DFT results

compound, symmetry, system, theory, remark, result
Ra₂PuS₆, P4₂/nmc, -, r2SCAN+rVV10, -, principal EFG component Vzz at the Ra site 15.0 ×10²¹ V/m²; electric field gradient asymmetry η at the radium nucleus 0.31
Cs₂RuCl₆, Fm3̄m, -, r2SCAN+rVV10, -, splitting between the top valence band and the next same-spin band 0.55 eV
Tl2AgGa3Al4S12, P21, -, r²SCAN, -, "phononic thermal conductivity κph parallel to the crystallographic a axis at room temperature from the BTE at the r2SCAN level 0.40 W/(m K); BTE-calculated b-direction phonon thermal conductivity κph at room temperature in r2SCAN 0.51 W/(m K); lattice thermal conductivity κL in the c direction at room temperature from the phonon BTE with the r2SCAN functional 0.37 W/(m K); Λ50 at room temperature (phonon BTE, r2SCAN) 1.9 nm; mean κ_lat at room temperature with no phonon–isotope scattering (r2SCAN phonon BTE) 0.43 W/(m K); four-phonon scattering fraction for heat-carrying modes at room temperature from the Boltzmann transport equation with r2SCAN 17.0 %"
thorutite (ThTi₂O₆), -, 300 K, r²SCAN, -, "grain-interior phonon thermal conductivity parallel to a at 100 nm grain size 2.2 W/(m K); b-axis κph within one 100 nm crystallite 3.7 W/(m K); single-grain lattice thermal conductivity κl (c axis, 100 nm grain) 2.0 W/(m K)"
Ni3NbO6, P-3m1, -, r2SCAN+U, the magnetic order is undecided, max. atomic moment 0.37 Bohr magnetons; net magnetization 0.00 T; magnitude of the spin polarisation of the Fermi-level density of states 0.00 %; energy of the lowest non-ferromagnetic order relative to the ferromagnetic state -1 meV per magnetic atom
hexagonal ZnIn2S4, P-3m1, -, HSE06 + spin-orbit coupling, -, intrinsic a-axis thermopower at 600 K -671 μV/K; intrinsic a-axis thermopower at 900 K -438 μV/K
YTa₂Fe₂, I4/mmm, -, r²SCAN, -, volume per atom 17.9 Å³/atom
Mg₄Te₃Se, R3m, -, r2SCAN+rVV10 and r2SCAN, -, maximum longitudinal piezoelectric stress coefficient 0.21 C/m²; piezoelectric coefficient d33 maximized over crystal orientation 4.9 pC/N; maximum shear piezoelectric charge constant 8.2 pC/N; absolute value of the hydrostatic piezoelectric charge coefficient 0.3 pC/N; largest longitudinal piezoelectric voltage constant 75.8 mV m/N; largest electromechanical coupling k_t² 1.0 %
SrSc3(BO3)4, R32, -, r²SCAN, -, shortest B–O distance 1.36 Å; shortest Sc–O distance 2.04 Å; shortest Sr–O distance 2.55 Å
Mg₂Cr₃VS₈, R3̄m, 300 K, r²SCAN, -, "grain-interior phonon thermal conductivity parallel to a at 100 nm grain size 3.8 W/(m K); b-axis κph within one 100 nm crystallite 3.8 W/(m K); single-grain lattice thermal conductivity κl (c axis, 100 nm grain) 3.1 W/(m K)"
La₁₁V₄O₂₆, P1̄, -, r²SCAN, the magnetic order is undecided, max. atomic moment 0.36 Bohr magnetons; net magnetization 0.02 T; magnitude of the spin polarisation of the Fermi-level density of states 100 %; energy of the lowest non-ferromagnetic order relative to the ferromagnetic state 0.0 meV per magnetic atom
WNi₄Pd₃, I4/mmm, -, r²SCAN, -, net magnetic moment μ 0.00 μB per atom